| compound | symmetry | method | result |
|---|---|---|---|
| LaYC3 | I213 | r2SCAN meta-GGA | PDOS(EF) of lanthanum 5d orbitals per eV per atom of La 0.42; PDOS(EF) of lanthanum 4f orbitals per eV per atom of La 0.11; PDOS(EF) of yttrium 4d orbitals per eV per atom of Y 0.38; PDOS(EF) of carbon 2p orbitals per eV per atom of C 0.20 |
| Ti4NbN2 | R-3m | r2SCAN meta-GGA | PDOS(EF) of titanium 3d orbitals per eV per atom of Ti 0.68; PDOS(EF) of niobium 4d orbitals per eV per atom of Nb 0.76; PDOS(EF) of nitrogen 2p orbitals per eV per atom of N 0.048 |
| BiInSn2Te4 | I-4m2 | r2SCAN+rVV10 | PDOS(EF) of tellurium 5s orbitals per eV per atom of Te 0.019; PDOS(EF) of tellurium 5p orbitals per eV per atom of Te 0.11 |
| Ta2Mo | Cmcm | r2SCAN meta-GGA | PDOS(EF) of tantalum 5d orbitals per eV per atom of Ta 0.66; PDOS(EF) of molybdenum 4d orbitals per eV per atom of Mo 0.58 |
| Cu11In9 | P2/m | r2SCAN meta-GGA | PDOS(EF) of copper 3d orbitals per eV per atom of Cu 0.063; PDOS(EF) of indium 5s orbitals per eV per atom of In 0.064; PDOS(EF) of indium 5p orbitals per eV per atom of In 0.27 |
| Ca4Pt | I41/amd | r2SCAN meta-GGA | PDOS(EF) of calcium 3d orbitals per eV per atom of Ca 0.43; PDOS(EF) of platinum 5d orbitals per eV per atom of Pt 0.069 |
| HfZrCuZn | F-43m | r2SCAN meta-GGA | PDOS(EF) of hafnium 5d orbitals per eV per atom of Hf 1.23; PDOS(EF) of zirconium 4d orbitals per eV per atom of Zr 1.08; PDOS(EF) of copper 3d orbitals per eV per atom of Cu 0.19; PDOS(EF) of zinc 3d orbitals per eV per atom of Zn 0.018 |
| CoNiRh | P21/m | r2SCAN meta-GGA | PDOS(EF) of cobalt 3d orbitals per eV per atom of Co 0.95; PDOS(EF) of nickel 3d orbitals per eV per atom of Ni 0.93; PDOS(EF) of rhodium 4d orbitals per eV per atom of Rh 0.72 |
| NbNiSi | Pnma | r2SCAN meta-GGA | PDOS(EF) of niobium 4d orbitals per eV per atom of Nb 0.86; PDOS(EF) of nickel 3d orbitals per eV per atom of Ni 0.69; PDOS(EF) of silicon 3p orbitals per eV per atom of Si 0.18 |
| Ti2PdAu2 | C2/m | r2SCAN meta-GGA | PDOS(EF) of titanium 3d orbitals per eV per atom of Ti 0.89; PDOS(EF) of palladium 4d orbitals per eV per atom of Pd 0.12; PDOS(EF) of gold 5d orbitals per eV per atom of Au 0.061 |
| MgPt5Ge | P4/mmm | r2SCAN meta-GGA | PDOS(EF) of platinum 5d orbitals per eV per atom of Pt 0.63; PDOS(EF) of germanium 4s orbitals per eV per atom of Ge 0.052; PDOS(EF) of germanium 4p orbitals per eV per atom of Ge 0.30 |
| Sr2Ni3CuSn4 | P-4m2 | r2SCAN meta-GGA | PDOS(EF) of strontium 4d orbitals per eV per atom of Sr 0.44; PDOS(EF) of nickel 3d orbitals per eV per atom of Ni 0.54; PDOS(EF) of copper 3d orbitals per eV per atom of Cu 0.12; PDOS(EF) of tin 5s orbitals per eV per atom of Sn 0.035; PDOS(EF) of tin 5p orbitals per eV per atom of Sn 0.45 |
| La2Pt4Ge3P | Pm | r2SCAN meta-GGA | PDOS(EF) of lanthanum 5d orbitals per eV per atom of La 0.65; PDOS(EF) of lanthanum 4f orbitals per eV per atom of La 0.12; PDOS(EF) of platinum 5d orbitals per eV per atom of Pt 0.33; PDOS(EF) of germanium 4s orbitals per eV per atom of Ge 0.086; PDOS(EF) of germanium 4p orbitals per eV per atom of Ge 0.36; PDOS(EF) of phosphorus 3p orbitals per eV per atom of P 0.38 |
| La2NiRh3Sn4 | P-4m2 | r2SCAN meta-GGA | PDOS(EF) of lanthanum 5d orbitals per eV per atom of La 0.78; PDOS(EF) of lanthanum 4f orbitals per eV per atom of La 0.088; PDOS(EF) of nickel 3d orbitals per eV per atom of Ni 0.84; PDOS(EF) of rhodium 4d orbitals per eV per atom of Rh 0.63; PDOS(EF) of tin 5s orbitals per eV per atom of Sn 0.046; PDOS(EF) of tin 5p orbitals per eV per atom of Sn 0.46 |
| LaGaSi | Pmma | r2SCAN meta-GGA | PDOS(EF) of lanthanum 5d orbitals per eV per atom of La 0.33; PDOS(EF) of lanthanum 4f orbitals per eV per atom of La 0.065; PDOS(EF) of gallium 4s orbitals per eV per atom of Ga 0.012; PDOS(EF) of gallium 4p orbitals per eV per atom of Ga 0.089; PDOS(EF) of silicon 3p orbitals per eV per atom of Si 0.14 |
| Sc6AuAs2Se3 | C2/m | r2SCAN meta-GGA | PDOS(EF) of scandium 3d orbitals per eV per atom of Sc 0.73; PDOS(EF) of gold 5d orbitals per eV per atom of Au 0.051; PDOS(EF) of arsenic 4s orbitals per eV per atom of As 0.003; PDOS(EF) of arsenic 4p orbitals per eV per atom of As 0.057; PDOS(EF) of selenium 4p orbitals per eV per atom of Se 0.072 |
| Ce2RhN3 | Immm | r2SCAN meta-GGA | PDOS(EF) of cerium 5d orbitals per eV per atom of Ce 0.19; PDOS(EF) of cerium 4f orbitals per eV per atom of Ce 0.77; PDOS(EF) of rhodium 4d orbitals per eV per atom of Rh 0.53; PDOS(EF) of nitrogen 2p orbitals per eV per atom of N 0.11 |
| LuPt2Si2 | I4/mmm | r2SCAN meta-GGA | PDOS(EF) of lutetium 5d orbitals per eV per atom of Lu 0.62; PDOS(EF) of lutetium 4f orbitals per eV per atom of Lu 0.002; PDOS(EF) of platinum 5d orbitals per eV per atom of Pt 0.49; PDOS(EF) of silicon 3p orbitals per eV per atom of Si 0.33 |
| TiTa2Nb3 | C2/m | r2SCAN meta-GGA | PDOS(EF) of titanium 3d orbitals per eV per atom of Ti 1.72; PDOS(EF) of tantalum 5d orbitals per eV per atom of Ta 1.22; PDOS(EF) of niobium 4d orbitals per eV per atom of Nb 1.16 |
| Sr6PdPt2 | P-31m | r2SCAN meta-GGA | PDOS(EF) of strontium 4d orbitals per eV per atom of Sr 0.45; PDOS(EF) of palladium 4d orbitals per eV per atom of Pd 0.050; PDOS(EF) of platinum 5d orbitals per eV per atom of Pt 0.048 |
| VNi2Ir | I-4m2 | r2SCAN meta-GGA | PDOS(EF) of vanadium 3d orbitals per eV per atom of V 0.76; PDOS(EF) of nickel 3d orbitals per eV per atom of Ni 0.71; PDOS(EF) of iridium 5d orbitals per eV per atom of Ir 0.51 |
| AgGa3Al12 | P4/mmm | r2SCAN meta-GGA | PDOS(EF) of silver 4d orbitals per eV per atom of Ag 0.067; PDOS(EF) of gallium 4s orbitals per eV per atom of Ga 0.087; PDOS(EF) of gallium 4p orbitals per eV per atom of Ga 0.29; PDOS(EF) of aluminum 3p orbitals per eV per atom of Al 0.26 |
| Ti4ZnAl11 | P4mm | r2SCAN meta-GGA | PDOS(EF) of titanium 3d orbitals per eV per atom of Ti 0.79; PDOS(EF) of zinc 3d orbitals per eV per atom of Zn 0.011; PDOS(EF) of aluminum 3p orbitals per eV per atom of Al 0.098 |
| NdCu9Al2 | I41/amd | r2SCAN meta-GGA | PDOS(EF) of neodymium 5d orbitals per eV per atom of Nd 1.38; PDOS(EF) of copper 3d orbitals per eV per atom of Cu 0.14; PDOS(EF) of aluminum 3p orbitals per eV per atom of Al 0.74 |
| Hg2PaBr5 | I4/mmm | r2SCAN+rVV10 | PDOS(EF) of mercury 5d orbitals per eV per atom of Hg 0.008; PDOS(EF) of protactinium 6d orbitals per eV per atom of Pa 0.004; PDOS(EF) of protactinium 5f orbitals per eV per atom of Pa 4.42; PDOS(EF) of bromine 4p orbitals per eV per atom of Br 0.001 |
| HfTiCu | I4mm | r2SCAN meta-GGA | PDOS(EF) of hafnium 5d orbitals per eV per atom of Hf 0.41; PDOS(EF) of titanium 3d orbitals per eV per atom of Ti 0.43; PDOS(EF) of copper 3d orbitals per eV per atom of Cu 0.058 |
| TaNb2Mo3 | P4/mmm | r2SCAN meta-GGA | PDOS(EF) of tantalum 5d orbitals per eV per atom of Ta 0.36; PDOS(EF) of niobium 4d orbitals per eV per atom of Nb 0.39; PDOS(EF) of molybdenum 4d orbitals per eV per atom of Mo 0.54 |
| La3YO | Pm-3m | r2SCAN+rVV10 | PDOS(EF) of lanthanum 5d orbitals per eV per atom of La 0.73; PDOS(EF) of lanthanum 4f orbitals per eV per atom of La 0.078; PDOS(EF) of yttrium 4d orbitals per eV per atom of Y 0.82; PDOS(EF) of oxygen 2p orbitals per eV per atom of O 0.023 |
| PtIn2Bi2Se2 | C2/m | r2SCAN+rVV10 | PDOS(EF) of platinum 5d orbitals per eV per atom of Pt 0.17; PDOS(EF) of indium 5s orbitals per eV per atom of In 0.067; PDOS(EF) of indium 5p orbitals per eV per atom of In 0.11; PDOS(EF) of bismuth 6s orbitals per eV per atom of Bi 0.032; PDOS(EF) of bismuth 6p orbitals per eV per atom of Bi 0.70; PDOS(EF) of selenium 4p orbitals per eV per atom of Se 0.13 |
| LaPtZnGe2 | I-4m2 | r2SCAN meta-GGA | PDOS(EF) of lanthanum 5d orbitals per eV per atom of La 0.39; PDOS(EF) of lanthanum 4f orbitals per eV per atom of La 0.069; PDOS(EF) of platinum 5d orbitals per eV per atom of Pt 0.19; PDOS(EF) of zinc 3d orbitals per eV per atom of Zn 0.009; PDOS(EF) of germanium 4s orbitals per eV per atom of Ge 0.023; PDOS(EF) of germanium 4p orbitals per eV per atom of Ge 0.19 |
| La2Ni3GaSi4 | P-4m2 | r2SCAN meta-GGA | PDOS(EF) of lanthanum 5d orbitals per eV per atom of La 0.47; PDOS(EF) of lanthanum 4f orbitals per eV per atom of La 0.079; PDOS(EF) of nickel 3d orbitals per eV per atom of Ni 0.39; PDOS(EF) of gallium 4s orbitals per eV per atom of Ga 0.039; PDOS(EF) of gallium 4p orbitals per eV per atom of Ga 0.12; PDOS(EF) of silicon 3p orbitals per eV per atom of Si 0.25 |
| Sc6Mg2ON | Fm-3m | r2SCAN meta-GGA | PDOS(EF) of scandium 3d orbitals per eV per atom of Sc 0.62; PDOS(EF) of oxygen 2p orbitals per eV per atom of O 0.010; PDOS(EF) of nitrogen 2p orbitals per eV per atom of N 0.012 |